First-principles data

When orthorhombic Ga₄Ti in Cmcm is calculated with DFT (r2SCAN), the cell volume V is 315.6 Å³ and the number of atoms in the cell is 20.
We ran PET-OMAD-S (machine-learned potential) on CrB-type BV and found that its cell volume V is 70.88 Å³ and its number of atoms in the cell is 8.